Calculated properties

In the lab, CdS (P63mc) shows a formation enthalpy of -161.9 kJ/mol (greenockite, 298.15 K). According to RPBE, wurtzite cadmium(II) sulfide has a formation energy of -0.65 eV/atom.